compound & symmetry & case & functional & result \\
\hline
Nb6Mo5Ga & Immm & - & r2SCAN & computed bandgap energy 0.00 eV \\
Zr2Al4C5 & R-3m & - & r2SCAN & plasma frequency 2.32 eV; root mean square (RMS) electron velocity on the Fermi surface 3.71 ×10⁵ m/s; product of resistivity and mean free path 40.1 ×10⁻¹⁶ Ω m²; ω_p,min 1.06 eV; ω_p,max 2.74 eV; ρλ product along the best axis 30.2 ×10⁻¹⁶ Ω m² \\
SrSn3Se4 & Pm-3m & - & MS0 & formation energy from the elements -0.80 eV per atom \\
Cs3Ga13As10 & R-3 & - & r2SCAN+rVV10 & shear elastic modulus 42 GPa; Young's modulus of elasticity 101 GPa \\
Na2HgMnBr6 & R3 & - & r2SCAN+U+rVV10 shifted to the HSE06 gap & refractive index n (λ → ∞) 2.00; optical dielectric constant 4.02; 589 nm refractive index 2.12; birefringence in the long-wavelength limit 0.005; refractive-index anisotropy at 589 nm 0.019; E_onset (direct absorption, α = 1/μm) 2.97 eV \\
CsHIF7(010) surface & P-1 & 15.5 Å film & r2SCAN+SOC & surface electron affinity (EA) 3.50 eV \\
In3VF6 & Pnnm & - & r2SCAN+U & elastic modulus c11 28.8 GPa; elastic modulus c12 22.1 GPa; elastic modulus c13 15.1 GPa; elastic modulus c22 48.7 GPa; elastic modulus c23 22.1 GPa; elastic modulus c33 48.9 GPa \\
AsIO5 & Cc & - & r2SCAN & average Bader volume per As atom 8.1 Å3; average Bader volume per I atom 14.5 Å3; average Bader volume per O atom 16.7 Å3 \\